## AsCa2N3 (Cmc21)
r²SCAN results
total magnetic moment per formula unit: 0.00 μB

## magnesium mercury telluride MgHgTe2 (R3m)
r2SCAN+rVV10 results
total magnetic moment per formula unit: 0.00 μB

## cobalt titanium vanadium oxide CoTiVO4 (Cm)
WC results
total magnetic moment per formula unit: 0.44 μB

## intermetallic YMnIn (Imma)
r²SCAN results
total magnetic moment per formula unit: 0.00 μB